Calculated properties

Compound & Space group & Case & Functional & Remark & Result \\
\hline
scandium oxychloride & Pmmn & Ni-on-Sc substitution & r²SCAN+rVV10 with HSE06 band edges & further charges may be stable & number of unpaired spins in charge state +1 0.00; number of unpaired spins in charge state -1 2; number of unpaired spins in charge state -2 1; number of unpaired spins in charge state -3 0.00 \\
CsAg$_5$Te$_3$ & P4$_2$/mnm & Ni-on-Ag substitution, Wyckoff position 8i (0.01, 0.4, 0) & r²SCAN+rVV10 with HSE06 band edges & - & number of unpaired spins in charge state +1 2; number of unpaired spins in charge state 0 1 \\
ordered ZnTe$_{0.5}$Se$_{0.5}$ & P-4m2 & Se antisite on the Zn site & r²SCAN+rVV10 with HSE06 band edges & further charges may be stable & number of unpaired spins in charge state +1 1; number of unpaired spins in charge state 0 0.00; number of unpaired spins in charge state -2 0.00 \\
HfZrO4 & P21 & interstitial O & r²SCAN with HSE06 band edges & - & number of unpaired spins in charge state +2 0.00; number of unpaired spins in charge state +1 1; number of unpaired spins in charge state 0 0.00; number of unpaired spins in charge state -2 0.00 \\
Cu3GaAl2Se6 & C2 & Al vacancy, site 2a at 0 0.5 0 & r²SCAN with HSE06 band edges & further charges may be stable & number of unpaired spins in charge state -2 1; number of unpaired spins in charge state -3 0.00 \\
Ca2ZnO3 & Cmc21 & Li on Ca's site & r²SCAN with HSE06 band edges & further charges may be stable & number of unpaired spins in charge state 0 1; number of unpaired spins in charge state -1 0.00 \\
MoTe2 & P-6m2 & interstitial Mo & r²SCAN+rVV10 with HSE06 band edges & - & number of unpaired spins in charge state +2 2; number of unpaired spins in charge state +1 1; number of unpaired spins in charge state 0 0.00 \\
BaTi4O9 & Pmmn & F on O's site, site 4e at 0.25 0.6 0.94 & r²SCAN with HSE06 band edges & further charges may be stable & number of unpaired spins in charge state +1 0.00; number of unpaired spins in charge state 0 1 \\
Mg2ZnN2 & I4/mmm & Cr on Mg's site & r²SCAN with HSE06 band edges & further charges may be stable & number of unpaired spins in charge state +3 1; number of unpaired spins in charge state +2 2 \\
SiSeS & Cmmm & Al-on-Si substitution & r²SCAN+rVV10 with HSE06 band edges & further charges may be stable & number of unpaired spins in charge state 0 1; number of unpaired spins in charge state -1 0.00 \\
CaTiGeO$_5$ & C2/c & O vacancy, 4e (0, 0.07, 0.25) & r²SCAN with HSE06 band edges & further charges may be stable; By its imaginary polar vibration the perfect crystal would distort at 0 K, and these numbers are for the undistorted form & number of unpaired spins in charge state +2 0.00; number of unpaired spins in charge state +1 1 \\
B3 beryllium selenide & - & Cu-on-Be substitution & r²SCAN with HSE06 band edges & further charges may be stable & number of unpaired spins in charge state 0 1; number of unpaired spins in charge state -1 0.00 \\
ZnRhF$_5$ & C2/c & S-on-F substitution, 4e (0, 0.12, 0.25) & r²SCAN with HSE06 band edges & - & number of unpaired spins in charge state +1 0.00; number of unpaired spins in charge state 0 1; number of unpaired spins in charge state -1 0.00 \\
Rb$_2$GeS$_3$ & C2/m & P-on-S substitution, 4g site at (0, 0.26, 0) & r²SCAN+rVV10 with HSE06 band edges & - & number of unpaired spins in charge state +1 0.00; number of unpaired spins in charge state 0 1; number of unpaired spins in charge state -1 0.00 \\
stannite-type Cu₂HgSnTe₄ & - & Co-for-Sn substitution & r²SCAN+rVV10 with HSE06 band edges & - & number of unpaired spins in charge state -1 4; number of unpaired spins in charge state -2 3 \\
rock-salt rubidium hydride & - & H vacancy & r²SCAN+rVV10 with HSE06 band edges & - & number of unpaired spins in charge state +1 0.00; number of unpaired spins in charge state 0 1 \\